Y3PtGa3 (space group C2/m); r2SCAN meta-GGA; formation energy relative to the convex hull: 14 meV atom⁻¹; atomisation energy per atom: 4.73 eV atom⁻¹; Fermi-level density of states: 0.47 per eV per atom; unrenormalized Sommerfeld coefficient γ<sub>0</sub>: 7.70 mJ/(mol K²); calculated density: 7.21 g/cc; ΔH<sub>f</sub> (incl. SOC): -0.936 eV atom⁻¹